Crystal  Space group  System  Method  Bulk modulus [GPa]
Mn3Se4  P-1  -  r2SCAN meta-GGA  45
In₂Sr₄N  I4₁/amd  -  r2SCAN meta-GGA  37
RhMn₂Se₄  C2/m  -  r2SCAN meta-GGA  75
Cu₂SiTe₃  Cc  -  r2SCAN+rVV10  62
TiGaSb  P4/nmm  -  r2SCAN meta-GGA  93
Ga₃Ru₄Zr  R-3m  -  r2SCAN meta-GGA  215
nickel trichloride (NiCl₃)  R-3  -  rev-vdW-DF2  24
Ga₃VTi₄  I4/mcm  -  r2SCAN meta-GGA  127
Mg₂GeTe₄  I-42m  -  MACE-MPA-0 (machine-learned potential)  22
Zn₁₇MgY  R3m  -  r2SCAN+rVV10  91
ZnBaS₂  Pnma  -  r2SCAN+rVV10  48
TaSc₄N₅  P6₃/mmc  -  r2SCAN meta-GGA  244
YLaSr₂Se₄  P2/m  -  r2SCAN+rVV10  62
Ir₂La₃Ca  Ibam  -  r2SCAN meta-GGA  62
In₂MnSbO₈  Cmmm  -  r2SCAN+U  181
sillenite-type TiBi₁₂O₂₀  -  -  revPBE  39
SnIr₁₈Ni₈  Immm  -  r2SCAN meta-GGA  318
V6AuSb  Pm-3  -  r2SCAN meta-GGA  134
GaInCuAgTe₄  I-4  -  r2SCAN+rVV10  51
Ta₅Zr₃N₆  C2/m  -  r2SCAN meta-GGA  279
C11H14N2OS  P-1  -  r2SCAN+rVV10  12
In₇Se₂S₇  C2/m  -  r2SCAN+rVV10  55
MoTaLa₂N₅  P2₁  -  r2SCAN meta-GGA  86
Ni6CuAu  P2/c  2 + 2 superlattice  MACE-MPA-0 (machine-learned potential)  175
NaInSnF6  P312  -  HISS  21
AlZn₂PdY₄  R-3m  -  r2SCAN meta-GGA  72
SnAuHo  P6₃mc  -  r2SCAN meta-GGA  88
GaSc₆Si₂  Immm  -  r2SCAN meta-GGA  81
barium orthoarsenate (Ba₃(AsO₄)₂)  R-3m  -  r2SCAN meta-GGA  78
Mg3YLu2Rh2Au  Amm2  -  PET-OMat-S (machine-learned potential)  78
MnCo5Ga2  I4/mmm  -  r2SCAN meta-GGA  190
PtHfSi  Pnma  -  DFT (PBEsol)  210